Calculated properties

Task: estimate the rev-vdW-DF2 result for TlInAl2Br8 in P-1.
Answer: unit cell volume (Z = 1) 355.9 Å³